{"compound": "MgAgKBr4", "space_group": "P2_1/m, #11", "method": "r²SCAN+rVV10", "volume of the unit cell (Z = 2) [Å³]": 416.1}
{"compound": "Sn2Nb5Ti", "space_group": "P-4m2, #115", "method": "r2SCAN", "volume of the conventional unit cell [Å³]": 148.4, "number of atoms in the cell": 8}
{"compound": "Cs2Al2O9P2", "space_group": "P-1, #2", "method": "r2SCAN", "cell volume [Å³]": 251.0, "number of formula units Z": 1, "volume per atom [Å³]": 16.73}
{"compound": "GaZnScHf", "space_group": "F-43m, #216", "method": "PBEsol", "unit-cell volume (16 atoms) [Å³]": 281.7}
{"compound": "PdPtNb6", "space_group": "P4/mmm, #123", "method": "PBE", "unit cell volume [Å³]": 138.4, "number of atoms in the cell": 8, "volume per atom [Å³]": 17.30}
{"compound": "ordered In0.25Ga0.75P", "space_group": "R3m, #160", "method": "GFN1-xTB (tight binding)", "volume of the unit cell (hexagonal axes, 24 atoms) [Å³]": 555.5}
{"compound": "Pt3Li2B", "space_group": "P4_332, #212", "method": "PBE", "unit-cell volume (Z = 4) [Å³]": 318.7, "volume per atom [Å³]": 13.28}
{"compound": "Cs2KTlPb2C2O6AtF3", "space_group": "P-6m2, #187", "method": "r2SCAN", "volume of the conventional unit cell [Å³]": 389.9, "number of atoms in the cell": 18}